formula & space group & system & theory & surface energy [J m-2] \\
\hline
Ta7Nb & I4/mmm & (100) surface, 11.6 Å film & DFT-PBEsol & 2.6 \\
Pt$_{2}$Te$_{3}$(0001) & R-3m & - & DFT (LDA) & 0.2 \\